DFT results

Mn3Ni2IrSi6 (C2/m, No. 12) by HSE12s → unit-cell volume (Z = 2) 261.1 Å³
Au2SnO4 (Amm2) by r²SCAN+rVV10 → unit cell volume 402.6 Å³, number of atoms in the cell 28
cubic barium dichloride (Fm-3m, No. 225) by LDA → unit cell volume (Z = 4) 363.4 Å³
CsAuBiAs (Cmc21) by r²SCAN+rVV10 → cell volume (32 atoms) 1068 Å³, volume per atom 33.39 Å³
AuPbO2 (P63/mmc) by GGA-PBEsol → volume of the conventional unit cell (8 atoms) 145.8 Å³, volume per atom 18.22 Å³
HfVP (P-62m) by GGA-PBEsol → volume of the conventional unit cell 131.5 Å³, number of formula units Z 3, volume per atom 14.62 Å³
KSrCO3F (P-6m2) by r²SCAN → cell volume 112.7 Å³, number of atoms in the cell 7
Tl3ErV2O8 (P-3m1, No. 164) by GGA-PBEsol → cell volume (14 atoms) 230.5 Å³
Cu2HgO4 (I4_1/a, No. 88) by r²SCAN+U+rVV10 → unit-cell volume (28 atoms) 306.0 Å³, volume per atom 10.93 Å³
Cr4Al (I4/m, No. 87) by r²SCAN → volume of the conventional unit cell (Z = 2) 132.0 Å³
Cu (Fm-3m) by GGA-PBE → unit cell volume 48.32 Å³, number of atoms in the cell 4
MoGe (P2_13, No. 198) by PET-MAD-S 1.6 (machine-learned potential) → volume of the unit cell 123.1 Å³, number of formula units Z 4
K2ZrS3 (Cmc2_1, No. 36) by GGA-PBE → cell volume V 714.5 Å³, number of formula units Z 4, volume per atom 29.77 Å³
HgSiS (Pmn21) by r²SCAN → unit-cell volume 141.7 Å³, number of formula units Z 2, volume per atom 23.62 Å³
Ba6Ni5O15 (R32, No. 155) by r²SCAN → unit-cell volume (hexagonal axes) 1087 Å³, number of formula units Z 3
ordered InTe0.5S0.5 (P4/mmm, No. 123) by MACE-MPA-0 (machine-learned potential) → unit cell volume 110.3 Å³, number of atoms in the cell 4
Ca2Rh2Ga3 (C2/m, No. 12) by r²SCAN → unit-cell volume 271.7 Å³, number of formula units Z 2, volume per atom 19.41 Å³
AgAl4 (I4/mmm, No. 139) by GGA-PBEsol → unit-cell volume (10 atoms) 162.0 Å³
ScHI2 (R3m, No. 160) by r²SCAN+D3(BJ) → unit cell volume (hexagonal axes) 284.4 Å³, number of formula units Z 3
Ti3N (R-3c, No. 167) by LDA → cell volume (hexagonal axes) 313.4 Å³, number of atoms in the cell 24
CaTiTaVCo2RuSb4 (R3m, No. 160) by GGA-PBEsol → unit cell volume (hexagonal axes, Z = 3) 640.9 Å³, volume per atom 19.42 Å³
TaRu4Ga3 (I4/mmm, No. 139) by r²SCAN+rVV10 → conventional cell volume (16 atoms) 221.9 Å³
Co4Se3S5 (R3) by r²SCAN+rVV10 → cell volume V (hexagonal axes) 538.6 Å³, number of formula units Z 3
La4NiPbSb3 (Immm, No. 71) by r²SCAN → unit cell volume (Z = 4) 1154 Å³
Sc4Ti3WN8 (R-3m) by r²SCAN → volume of the unit cell (hexagonal axes) 495.8 Å³, number of atoms in the cell 48, volume per atom 10.33 Å³
SrTiO3 (P4mm) by GGA-PBE → volume of the conventional unit cell (Z = 1) 61.52 Å³
MoO(SO4) (P-1, No. 2) by r²SCAN+U → cell volume V (Z = 2) 175.8 Å³, volume per atom 12.56 Å³
rutile SnO2 (P42/mnm) by optB88-vdW → cell volume 76.15 Å³, number of formula units Z 2
ordered Cd0.5Zn0.5S (P-6m2, No. 187) by GGA-PBEsol → unit cell volume 86.11 Å³, number of atoms in the cell 4, volume per atom 21.53 Å³
Mg3HgS2Se2 (R3m, No. 160) by GGA-PBEsol → volume of the unit cell (hexagonal axes) 600.5 Å³, number of formula units Z 3
Au2AgIn2Sn (P-4m2) by GGA-PBEsol → unit cell volume 135.9 Å³, number of formula units Z 1
Co4Zn3Ge3 (I4/mmm, No. 139) by r²SCAN → cell volume V 257.2 Å³, number of atoms in the cell 20